Calculated properties

According to r²SCAN+U, PbNiF6 (R-3) has a rms displacement along one axis at 298 K (Pb) of 0.089 Å, a rms displacement along one axis at 298 K (Ni) of 0.091 Å and a rms displacement along one axis at 298 K (F) of 0.122 Å.